Computed values

When Co2Ni2Nb2O9 (space group P-3c1) is calculated with PBE+U, the total spin moment per formula unit is 0.00 μB.

We ran HSEsol on CdCl2-type NiCl2 (remark: other calculations of this phase find no net moment) and found that its total spin moment is 2.00 μB/formula unit.

We ran r2SCAN+rVV10 on pyrochlore Hg2Ta2O7 and found that its net moment per formula unit is 0.00 μB.

We ran DFT (r2SCAN) on Co2AsO6 (space group P-31m) (remark: another spin order may be lower) and found that its magnetic moment is 1.00 μB/formula unit.

When ZnNiPt3O8 (space group R-3m) is calculated with r2SCAN+U, the total spin moment is 0.00 μB/formula unit.

We ran hybrid DFT (HSE06) on Gd4SnSe3 (space group I4/mmm) (remark: the magnetic order is undecided) and found that its total spin moment is 0.00 μB per formula unit.

We ran DFT (r2SCAN) on LaScGe (space group Pnma) and found that its total magnetic moment per formula unit is 1.8 μB.

When GeSO4 (space group Pnma) is calculated with hybrid DFT (HSE06), the magnetic moment per formula unit is 0.00 μB.

When MgV4O8 (space group Pm) is calculated with r2SCAN+U, the net magnetic moment is 6.00 μB/formula unit.

When CuNiF6 (space group R-3) is calculated with r2SCAN+U, the magnetic moment per formula unit is 1.00 μB.

When Sb2SiTe4 (space group R-3m) is calculated with vdW-DF-cx, the total spin moment is 0.00 μB per formula unit.

We ran DFT (r2SCAN) on SmB3O6 (space group C2) (remark: 4f moments left out) and found that its total magnetic moment is 0.00 μB per formula unit.

When Rb2NaRuF6 (space group Fm-3m) is calculated with BEEF-vdW (remark: other calculations of this phase find no net moment), the total magnetic moment is 1.0 μB/formula unit.

When CaMg8Al4 (space group I4/mmm) is calculated with DFT (r2SCAN), the net moment per formula unit is 0.00 μB.

We ran B3LYP on Ca3NiZr4(AsO4)8 (space group Fmm2) (remark: the magnetic order is undecided) and found that its total magnetic moment per formula unit is 2.00 μB.

When EuLu2Te4 (space group P2/m) is calculated with r2SCAN+rVV10, the net moment is 7.0 μB/formula unit.

We ran DFT (r2SCAN) on CsKPaF6 (space group P-31c) and found that its total magnetic moment per formula unit is 1.00 μB.

We ran r2SCAN+rVV10 on K3O(NO2) (space group P-421m) and found that its net moment is 0.00 μB/formula unit.

When Y2CuSi3 (space group P6/mmm) is calculated with DFT (r2SCAN), the net magnetic moment is 0.00 μB per formula unit.

When Tl2HfS3 (space group P21/m) is calculated with DFT (r2SCAN), the net moment per formula unit is 0.00 μB.

When NbFeAs (space group Pnma) is calculated with DFT (PBE), the net magnetic moment is 0.00 μB/formula unit.

We ran r2SCAN+rVV10 on Cu5SeS4 (space group C2/m) and found that its total magnetic moment per formula unit is 0.00 μB.

When KCr3As3 (space group P21/m) is calculated with r2SCAN+rVV10, the net magnetic moment is 2.38 μB/formula unit.

When ScPtAl2 (space group Cmcm) is calculated with DFT (r2SCAN), the net magnetic moment is 0.00 μB per formula unit.

When Ni2RuS4 (space group Imma) is calculated with DFT (r2SCAN), the total spin moment is 0.8 μB per formula unit.

We ran r2SCAN+rVV10 on CsCeSiS4 (space group Pnma) and found that its total magnetization is 1.00 μB per formula unit.

When MgZrN2 (space group I41/amd) is calculated with DFT (LDA), the net magnetic moment is 0.00 μB/formula unit.

We ran DFT (r2SCAN) on CoCu (space group P63/mmc) (remark: another spin order may be lower) and found that its magnetic moment is 1.77 μB/formula unit.

We ran DFT (PBEsol) on MnFeCo3Ni2Pd (space group P-1) (remark: another spin order may be lower) and found that its net moment per formula unit is 11.66 μB.

We ran PBEsol+SOC on Er2BiTe (space group R-3m) (remark: another spin order may be lower) and found that its total magnetic moment per formula unit is 4.65 μB.

We ran r2SCAN+rVV10 on BaIn2O4 (space group Fd-3m) and found that its total magnetic moment is 0.00 μB/formula unit.

We ran r2SCAN+rVV10 on Cs2CaO2 (space group Ibam) and found that its magnetic moment is 0.00 μB/formula unit.